formula	space group	theory	result
D022 HfGa3	I4/mmm, no. 139	PBEsol+SOC	resistivity ρa at T = 300 K 11 micro-ohm cm; c-axis resistivity at 300 K 12 micro-ohm cm
MnNi5	Cmmm, no. 65	PBEsol	resistivity ρa at T = 300 K 5.0 micro-ohm cm; 300 K resistivity in the b direction 7.0 micro-ohm cm; c-axis resistivity at 300 K 7.1 micro-ohm cm